DFT results

monoclinic BiGa (#12) | r2SCAN+rVV10 | elastic constant (C11): 87.1 GPa | elastic constant (C12): 26.7 GPa | elastic constant (C13): 44.7 GPa | elastic constant (C22): 95.2 GPa | elastic constant (C23): 32.3 GPa | elastic constant (C33): 92.0 GPa
orthorhombic TiPrN₂ (#59) | r2SCAN meta-GGA | volume: 13.7 Å³ per atom
rhombohedral In₂Zn₂S₅ (#160), at 300 K | r2SCAN+rVV10 | frequency below which heat is carried (50%): 45 cm-1 | frequency below which heat is carried (90%): 104 cm-1
Th7Co3 (P63mc) | r2SCAN meta-GGA | field gradient Vzz (Co): 4.39 ×10²¹ V/m² | field gradient's asymmetry (Co): 0.91 | quadrupole coupling size (Co): 44.6 MHz | highest NQR line (Co): 8.70 MHz